[r²SCAN] Co2B (space group I4/mcm), at 600 K: median heat-carrier MFP = 16 nm, median heat-carrier speed = 3.7 km s⁻¹, median lifetime of heat-carrying phonons = 3.6 ps
[r²SCAN] SnAu₃P₇ (space group P2₁/m, no. 11), absolute temperature 600 K: median heat-carrier MFP = 16 nm, median heat-carrier speed = 2.2 km s⁻¹, median lifetime of heat-carrying phonons = 6.6 ps
[r²SCAN] ZnSiAsP (space group Cc, no. 9), absolute temperature 600 K: median heat-carrier MFP = 170 nm, median heat-carrier speed = 3.2 km s⁻¹, median lifetime of heat-carrying phonons = 50 ps
[r²SCAN] delta-SrSiO₃, absolute temperature 600 K: median heat-carrier MFP = 14 nm, median heat-carrier speed = 2.7 km s⁻¹, median lifetime of heat-carrying phonons = 4.7 ps
[r²SCAN] SrAl2O4 (space group P63), at 300 K: median heat-carrier MFP = 2.0 nm, median heat-carrier speed = 2.1 km s⁻¹, median lifetime of heat-carrying phonons = 1.4 ps
[r²SCAN] InCuSeS (space group I2₁2₁2₁, no. 24), absolute temperature 300 K: median heat-carrier MFP = 190 nm, median heat-carrier speed = 2.3 km s⁻¹, median lifetime of heat-carrying phonons = 77 ps
[r²SCAN] Y₂OC₂N₄ (space group C2/c, no. 15), absolute temperature 600 K: median heat-carrier MFP = 12 nm, median heat-carrier speed = 3.4 km s⁻¹, median lifetime of heat-carrying phonons = 3.1 ps
[r2SCAN+rVV10] Sc₂TeS₂ (space group Immm, no. 71), absolute temperature 600 K: median heat-carrier MFP = 9.8 nm, median heat-carrier speed = 2.7 km s⁻¹, median lifetime of heat-carrying phonons = 3.8 ps
[r²SCAN] Gd3RuO7 (space group Cmc21), at 300 K: median heat-carrier MFP = 15 nm, median heat-carrier speed = 2.7 km s⁻¹, median lifetime of heat-carrying phonons = 4.8 ps
[r2SCAN+rVV10] Ga₂SiTe (space group I-42d, no. 122), absolute temperature 600 K: median heat-carrier MFP = 74 nm, median heat-carrier speed = 2.2 km s⁻¹, median lifetime of heat-carrying phonons = 29 ps
[r2SCAN+U] VOF (space group P21), at 300 K: median heat-carrier MFP = 33 nm, median heat-carrier speed = 3.9 km s⁻¹, median lifetime of heat-carrying phonons = 7.7 ps
[r²SCAN] CuSr₂O₂Cl₂ (space group I4/mmm, no. 139), absolute temperature 300 K: median heat-carrier MFP = 15 nm, median heat-carrier speed = 2.8 km s⁻¹, median lifetime of heat-carrying phonons = 5.2 ps
[r2SCAN+rVV10] SnIn₂Te (space group I-42d, no. 122), absolute temperature 300 K: median heat-carrier MFP = 100 nm, median heat-carrier speed = 1.7 km s⁻¹, median lifetime of heat-carrying phonons = 62 ps
[r²SCAN] Cd₂P₃Cl (space group C2/c, no. 15), absolute temperature 300 K: median heat-carrier MFP = 31 nm, median heat-carrier speed = 1.9 km s⁻¹, median lifetime of heat-carrying phonons = 14 ps
[r2SCAN+rVV10] VTe (space group P4/nmm, no. 129), absolute temperature 600 K: median heat-carrier MFP = 19 nm, median heat-carrier speed = 1.7 km s⁻¹, median lifetime of heat-carrying phonons = 10 ps
[r2SCAN+U] CaFe2O4 (space group Cmcm), at 300 K: median heat-carrier MFP = 23 nm, median heat-carrier speed = 3.8 km s⁻¹, median lifetime of heat-carrying phonons = 5.5 ps
[r²SCAN] Ti3Ni4Sb4 (space group I-42m), at 300 K: median heat-carrier MFP = 120 nm, median heat-carrier speed = 2.9 km s⁻¹, median lifetime of heat-carrying phonons = 39 ps
[r²SCAN] K2Zr(BO3)2 (space group R-3m), at 600 K: median heat-carrier MFP = 3.9 nm, median heat-carrier speed = 3.1 km s⁻¹, median lifetime of heat-carrying phonons = 1.3 ps
[r²SCAN] In₈PtO₈ (space group Fm-3m, no. 225), absolute temperature 600 K: median heat-carrier MFP = 58 nm, median heat-carrier speed = 2.8 km s⁻¹, median lifetime of heat-carrying phonons = 19 ps
[r2SCAN+U] ZnMnGeO4 (space group Pnma), at 300 K: median heat-carrier MFP = 25 nm, median heat-carrier speed = 2.9 km s⁻¹, median lifetime of heat-carrying phonons = 6.5 ps
[r2SCAN+U] Ba2NiIrO6 (space group Fm-3m), at 600 K: median heat-carrier MFP = 16 nm, median heat-carrier speed = 2.8 km s⁻¹, median lifetime of heat-carrying phonons = 6.2 ps
[r²SCAN] BaCuV2O7 (space group Pnma), at 600 K: median heat-carrier MFP = 6.5 nm, median heat-carrier speed = 2.4 km s⁻¹, median lifetime of heat-carrying phonons = 2.5 ps
[r²SCAN] TaSrO₂N (space group Cc, no. 9), absolute temperature 300 K: median heat-carrier MFP = 5.8 nm, median heat-carrier speed = 2.8 km s⁻¹, median lifetime of heat-carrying phonons = 3.1 ps
[r²SCAN] Li₂CsBS₃ (space group Pnma, no. 62), absolute temperature 300 K: median heat-carrier MFP = 2.1 nm, median heat-carrier speed = 1.4 km s⁻¹, median lifetime of heat-carrying phonons = 1.8 ps